r²SCAN shifted to the HSE06 gap predicts that Sr(N3)F [P2_1/m] has a refractive index at 589 nm at 25° to the c axis of 1.52, a refractive index n along [010] at λ = 589 nm of 1.54 and an index of refraction at 15° to the a-axis for a wavelength of 589 nm of 2.28. r²SCAN+rVV10 with HSE06 band edges predicts that the S_F defect in Sb2F7 [P2_1/m] (site 2e at 0.34 0.25 0.62, in the growth that favours it most) (remark: further charges may be stable) has a defect formation energy at the valence band maximum (q = 0) of 2.60 eV and a defect formation energy at the valence band maximum (q = -1) of 5.01 eV. HSE06 predicts that Ag3Ga(PO4)2 [C2/m] has a calculated minimum direct energy gap of 3.39 eV and a calculated fundamental gap including spin–orbit effects of 3.14 eV. r²SCAN+rVV10 gives hexagonal antiperovskite Ba3SbN [P63/mmc] (at 300 K) a frequency ω at which the normalized cumulative κL of 100 nm grains reaches 50% of 51 1/cm and a frequency ω at which the normalized cumulative κL of 100 nm grains reaches 90% of 262 1/cm. r2SCAN predicts that V12PdPt3 [Pmmm] has a 3d-projected local density of states at the Fermi level per eV per vanadium atom of 1.15, a 4d-projected local density of states at the Fermi level per eV per palladium atom of 0.44 and a 5d-projected local density of states at the Fermi level per eV per platinum atom of 0.38. HSE06 gives Li2AmBr6 [P-31m] a calculated band gap Eg of 1.1 eV. HSE06+D3 predicts that RuO4 [C2/c] (at 2 GPa) has a volume of 14 Å³ per atom. LDA predicts that Sr2Ag6In [P-3m1] (compare: mixture) has a DFT-LDA atomic volume of 21.32 Å³ per atom and a LDA formation energy of -0.233 eV per atom.